orthorhombic potassium vanadyl phosphate [P2₁2₁2₁] by r2SCAN+U => elastic constant (C44) 25.4 GPa, elastic constant (C55) 23.1 GPa, elastic constant (C66) 24.0 GPa